DFT results

Calculations on Ti₃O₅F (P-1) with r2SCAN+U yield a unit cell volume (18 atoms) of 195.8 Å³ and a volume per atom of 10.88 Å³. Calculations on SnZn₄Si₃P₈ (C2) with HSE06 yield a unit cell volume of 637.7 Å³ and a number of formula units Z of 2. Calculations on Al₄AuCaGe₂ (R-3m) with r2SCAN yield a unit cell volume (hexagonal axes, 24 atoms) of 486.2 Å³. With r2SCAN, we obtain for Cu₂Ag (P-3m1) a unit cell volume of 40.86 Å³ and a number of atoms in the cell of 3. With PBE, we obtain for rock-salt ZrN a unit cell volume (8 atoms) of 96.85 Å³. Calculations on ordered Ba₀.₂₅Ca₀.₇₅S (Pm-3m) with PBEsol yield a unit cell volume of 201.9 Å³ and a number of atoms in the cell of 8. With HISS, we obtain for NiB (Cmcm) a unit cell volume (8 atoms) of 61.65 Å³. Calculations on Sn₂HfO₆ (Cmmm) with r2SCAN yield a unit cell volume of 441.4 Å³ and a number of formula units Z of 4. Calculations on OsMgLu₂ (P4/mmm) with PBEsol yield a unit cell volume of 87.96 Å³ and a number of formula units Z of 1. Calculations on δ-MoN (P6₃mc) with BLYP yield a unit cell volume (16 atoms) of 170.1 Å³. With r2SCAN, we obtain for Al₂Zn₇ (P-31m) a unit cell volume of 133.0 Å³ and a number of atoms in the cell of 9. Calculations on Hf3Sn (Pm-3m) with r2SCAN-L yield a unit cell volume of 86.20 Å³ and a number of atoms in the cell of 4. With r2SCAN, we obtain for Al5GaP5As (Pmm2) a unit cell volume (12 atoms) of 250.6 Å³. Calculations on CuIr₂Ba (R3m) with r2SCAN yield a unit cell volume (hexagonal axes, 12 atoms) of 272.9 Å³ and a volume per atom of 22.74 Å³. Calculations on NOBrF₄ (I4cm) with r2SCAN+D4 yield a unit cell volume of 408.0 Å³ and a number of formula units Z of 4. Calculations on ordered LaAl₀.₅Ga₀.₅ (Cmcm) with r2SCAN+SOC yield a unit cell volume (16 atoms) of 413.3 Å³. With PET-OMat-S (machine-learned potential), we obtain for Ge₃Si₂C (P3m1) a unit cell volume (6 atoms) of 111.5 Å³. With MACE-MPA-0 (machine-learned potential), we obtain for GeSi₂N₄ (Pm) a unit cell volume of 157.3 Å³, a number of atoms in the cell of 14 and a volume per atom of 11.23 Å³. Calculations on PbSi₄O₉ (C2) with PBEsol yield a unit cell volume (28 atoms) of 311.7 Å³. With HSE12, we obtain for AgPt₄Cd₃ (I4/mmm) a unit cell volume (16 atoms) of 268.7 Å³. Calculations on trirutile-type Bi₂MgO₆ with optB88-vdW yield a unit cell volume (Z = 2) of 242.1 Å³. With r2SCAN, we obtain for NbKO₃ (R3m) a unit cell volume (hexagonal axes, Z = 3) of 416.2 Å³. Calculations on Fe₂ThGe₂ (I4/mmm) with PBEsol yield a unit cell volume (Z = 2) of 161.6 Å³. With r2SCAN, we obtain for LaNi2Ga (R-3m) a unit cell volume (hexagonal axes) of 218.4 Å³, a number of atoms in the cell of 12 and a volume per atom of 18.20 Å³.